Computed values

According to PBEsol, RbBiV2O6 in I-42m (remark: doubtful) has a unit cell volume of 225.6 Å³, a number of formula units Z of 2 and a volume per atom of 11.28 Å³.
At the WC level, SrLi$_2$I$_4$ in C2/m shows a cell volume V (Z = 2) of 529.1 Å³ and a volume per atom of 37.79 Å³.
According to r2SCAN, HfTe in I4$_1$md has a unit cell volume (8 atoms) of 187.2 Å³.
At the HSE06 level, 2H-copper aluminum oxide shows a volume of the unit cell (8 atoms) of 79.87 Å³.